| Formula | Space group | System | Method | Remark | Result |
|---|---|---|---|---|---|
| BaP2O4H4 | Ccce | +1% uniaxial strain along [001] | G0W0+BSE | - | lowest direct exciton binding energy 1.328 eV; energy of the lowest optically active exciton 6.408 eV; refractive index at λ = 589 nm from the Bethe–Salpeter equation 1.720 |
| Ti4TaRu3Cu2 | R3m, #160 | (11-20) surface, 4.3 Å thick layer | HSE | doubtful: it includes the strain energy of another functional's geometry | specific surface energy 2.2 J m-2 |
| Cs2ZnPH | P21/m, #11 | - | r2SCAN+rVV10 shifted to the HSE06 gap | - | n at 589 nm along the indicatrix axis 4° from the crystallographic c axis 2.32; 589 nm index of refraction with vibration direction approximately normal to (100) 2.43; n_b(589 nm) 3.03 |
| SrLa2ThN4 | Fmm2, #42 | - | r²SCAN | - | average partial charge on strontium by Bader partitioning 1.43 e; average partial charge on lanthanum by Bader partitioning 1.82 e; average partial charge on thorium by Bader partitioning 2.29 e; average partial charge on nitrogen by Bader partitioning -1.84 e |